Calculated properties

Within DFT (r2SCAN), amorphous WSi (atomic ratio W:Si = 61:39) (remark: a learned potential made the glass) is found to have a vibrational entropy at 300 K of 3.69 k_B per atom and a zero-point energy of 39.1 meV/atom.
LaCuCoP₂ (lanthanum copper cobalt phosphide) (#119) was studied in PBEsol+DMFT, where its electronic heat capacity coefficient γ equals 7.835 mJ/(mol K²).
Within DFT (r2SCAN), Zr2FeCoIr2Al2 (P-4m2) is found to have an energy above hull of 93 meV/atom, a cohesive energy of 6.01 eV/atom, a states at Fermi level of 0.14 per eV per atom, an unenhanced Sommerfeld coefficient of 2.72 mJ/(mol K²), a density of 10.22 g/cm³ and a formation energy with spin-orbit coupling of -0.723 eV/atom.
Within DFT (r2SCAN), zircon-type thorium orthogermanate (ThGeO4) is found to have a vibrational entropy (50 K) of 8.4 J/(mol K), a vibrational entropy (100 K) of 33.0 J/(mol K), a vibrational entropy (200 K) of 83.4 J/(mol K), a vibrational entropy (298 K) of 124.8 J/(mol K), a vibrational entropy (600 K) of 214.2 J/(mol K) and a vibrational entropy (1000 K) of 286.8 J/(mol K).
intermetallic Hf₂Zr₂Al₃ (#191) was studied in DFT (r2SCAN), where its energy above hull equals 26 meV/atom, its cohesive energy equals 5.45 eV/atom, its states at Fermi level equals 0.46 per eV per atom, its unenhanced Sommerfeld coefficient equals 7.49 mJ/(mol K²), its density equals 7.57 g/cm³ and its formation energy with spin-orbit coupling equals -0.463 eV/atom.
Within PBEsol+DMFT, HfZr2PdNi3Sb4 (Pm) is found to have an electronic heat capacity coefficient γ of 13.26 mJ/(mol K²).
Within PBEsol+DMFT, the (001) facet of Ni₂SnAs (nickel tin arsenide) (#59) (thickness t = 13.0 Å) is found to have an electronic heat capacity coefficient γ of 5.760 mJ/(mol K²).
Li₄Ca(BO₃)₂ (#58) was studied in DFT (r2SCAN), where its vibrational entropy (50 K) equals 6 J/(mol K), its vibrational entropy (100 K) equals 34 J/(mol K), its vibrational entropy (200 K) equals 110 J/(mol K), its vibrational entropy (298 K) equals 185 J/(mol K), its vibrational entropy (600 K) equals 358 J/(mol K) and its vibrational entropy (1000 K) equals 508 J/(mol K).
intermetallic PdBi₂ (#139) was studied in r²SCAN+rVV10, where its energy above hull equals 49 meV/atom, its cohesive energy equals 3.35 eV/atom, its states at Fermi level equals 0.42 per eV per atom, its unenhanced Sommerfeld coefficient equals 2.94 mJ/(mol K²), its density equals 11.79 g/cm³ and its formation energy with spin-orbit coupling equals -0.139 eV/atom. Experiment gives PdBi2 (I4/mmm) a Sommerfeld coefficient of 7.56 mJ/(mol K²) (β, single crystal, specific heat) and a density of 11.87 g/cm³ (β, X-ray density).
Within DFT (r2SCAN), La₂Pt₃Ge (lanthanum platinum germanide) (#69) is found to have an energy above hull of 33 meV/atom, a cohesive energy of 5.95 eV/atom, a states at Fermi level of 0.36 per eV per atom, an unenhanced Sommerfeld coefficient of 5.04 mJ/(mol K²), a density of 11.32 g/cm³ and a formation energy with spin-orbit coupling of -1.127 eV/atom.
Within PBEsol+DMFT, Y2CoNi4Si3 (P-4m2) is found to have an electronic heat capacity coefficient γ of 50.00 mJ/(mol K²).
Within DFT (r2SCAN), TaV2Co5 (I4/mmm) is found to have an energy above hull of 54 meV/atom, a cohesive energy of 5.20 eV/atom, a states at Fermi level of 0.74 per eV per atom, an unenhanced Sommerfeld coefficient of 14.00 mJ/(mol K²), a density of 9.73 g/cm³ and a formation energy with spin-orbit coupling of -0.083 eV/atom.
La₃MnSi₂ (lanthanum manganese silicide) (#62) was studied in DFT (r2SCAN), where its energy above hull equals 9 meV/atom, its cohesive energy equals 4.66 eV/atom, its states at Fermi level equals 0.49 per eV per atom, its unenhanced Sommerfeld coefficient equals 6.90 mJ/(mol K²) and its density equals 5.38 g/cm³.
TiNiIrPt (Pmmm) was studied in DFT (r2SCAN), where its energy above hull equals 2 meV/atom, its cohesive energy equals 6.29 eV/atom, its states at Fermi level equals 0.34 per eV per atom, its unenhanced Sommerfeld coefficient equals 3.24 mJ/(mol K²), its density equals 15 g/cm³ and its formation energy with spin-orbit coupling equals -0.749 eV/atom.
Within DFT (r2SCAN), ScAgIn (P-62m) is found to have an energy above hull of 9 meV/atom, a cohesive energy of 3.50 eV/atom, a states at Fermi level of 0.38 per eV per atom, an unenhanced Sommerfeld coefficient of 2.70 mJ/(mol K²) and a density of 7.19 g/cm³.
Within PBEsol+DMFT, Hf₃TiBi₂As₂ (hafnium titanium bismuth arsenide) (#164) (50% unlike-species pairs, P3̄m1 ordering) is found to have an electronic heat capacity coefficient γ of 5.736 mJ/(mol K²).
intermetallic Sc₂Ru (#140) was studied in r²SCAN+DMFT at 600 K with a fixed double counting, where its magnetic ions' share of the states at the poorer edge of the gap by DMFT, taken as 0 if there is no gap or a wide band sets it equals 0.00 % and its electronic heat capacity coefficient by DMFT equals 4.17 mJ/(mol K²).
Within r²SCAN+rVV10, RhTe₆I₃ (#167) is found to have a vibrational entropy (50 K) of 98 J/(mol K), a vibrational entropy (100 K) of 214 J/(mol K), a vibrational entropy (200 K) of 368 J/(mol K), a vibrational entropy (298 K) of 463 J/(mol K), a vibrational entropy (600 K) of 635 J/(mol K) and a vibrational entropy (1000 K) of 762 J/(mol K).
Within DFT (r2SCAN), intermetallic Ca₅Ag₁₂Zn₂ (#12) is found to have an energy above hull of 79 meV/atom, a cohesive energy of 2.69 eV/atom, a states at Fermi level of 0.38 per eV per atom, an unenhanced Sommerfeld coefficient of 17.1 mJ/(mol K²) and a density of 6.67 g/cm³.
Ta₃Nb₂CrC₆ (tantalum niobium chromium carbide) (#156) was studied in PBEsol+DMFT, where its electronic heat capacity coefficient γ equals 43.88 mJ/(mol K²).
Within PBEsol+DMFT, ZrVCu2Ga4 (P4mm) is found to have an electronic heat capacity coefficient γ of 14.096 mJ/(mol K²).
Within DFT (r2SCAN), intermetallic VFeCo (#107) is found to have an energy above hull of 83 meV/atom, a cohesive energy of 4.79 eV/atom, a states at Fermi level of 0.77 per eV per atom, an unenhanced Sommerfeld coefficient of 5.46 mJ/(mol K²) and a density of 7.64 g/cm³.
Within r²SCAN+rVV10, AuGe₅Te₄ (#8) is found to have an energy above hull of 116 meV/atom, a cohesive energy of 3.35 eV/atom, a states at Fermi level of 0.23 per eV per atom, an unenhanced Sommerfeld coefficient of 5.3 mJ/(mol K²), a density of 7.12 g/cm³ and a formation energy with spin-orbit coupling of 0.065 eV/atom.
intermetallic Ni₅Ir (#189) was studied in DFT (r2SCAN), where its isochoric heat capacity (50 K) equals 28.8 J/(mol K), its isochoric heat capacity (100 K) equals 84.6 J/(mol K), its isochoric heat capacity (200 K) equals 127.8 J/(mol K), its isochoric heat capacity (298 K) equals 139.2 J/(mol K), its isochoric heat capacity (600 K) equals 147.0 J/(mol K) and its isochoric heat capacity (1000 K) equals 148.8 J/(mol K).